DFT results

When BaPtSeO6 (space group P312) (on the lattice of BaPtTeO6) is calculated with G0W0+BSE, the refractive index at 589 nm with excitons is 2.152.
We ran HSE06+BSE on Sc₂Sr₃O₅Se (space group No. 123) (same cell size and shape as Sr₃Sc₂O₅Te) and found that its refractive index at 589 nm with excitons is 2.245.
When cubic CaSiO₃ perovskite (space group No. 221) is calculated with HSE06+BSE, the refractive index at 589 nm with excitons is 1.996. Experimentally, CaSiO3 (phase not stated) has a refractive index of 1.61.
We ran G0W0+BSE on BaAl2Hf2O8 (space group P-3) (on the lattice of BaAl2Ti2O8) and found that its refractive index at 589 nm with excitons is 1.785.
We ran HSE06+BSE on LiInO₂ (space group No. 194) and found that its refractive index at 589 nm with excitons is 2.044.
When BaAt2 (space group P-3m1) is calculated with HSE06+BSE, the refractive index at 589 nm with excitons is 2.253.